BC8 Si by DFT-HSE06 → cell volume V (16 atoms) 289.6 Å³
Al2CuTe3Cl [Cm] by HSE06+D3 → volume of the conventional unit cell 393.1 Å³, number of atoms in the cell 14
Hf2Sc5LuN8 [Immm] by PET-OMat-S (machine-learned potential) → unit cell volume (32 atoms) 376.2 Å³
C2H5AgN2O5 [P21/c] by r2SCAN+rVV10 → cell volume 543.0 Å³, number of formula units Z 4, volume per atom 9.050 Å³
MnLiCs2F6 [Fm-3m] by PET-OMat-S (machine-learned potential) → volume of the conventional unit cell (Z = 4) 658.7 Å³
MgCaSe2 [P4/mmm] by vdW-DF-C09 → conventional cell volume (4 atoms) 92.74 Å³
BeHgCd3STe4 [Pm] by DFT-PBEsol → volume of the unit cell (Z = 2) 595.5 Å³
ZnGa4Se5 [P-3m1] by DFT-r2SCAN → unit cell volume (20 atoms) 509.2 Å³, volume per atom 25.46 Å³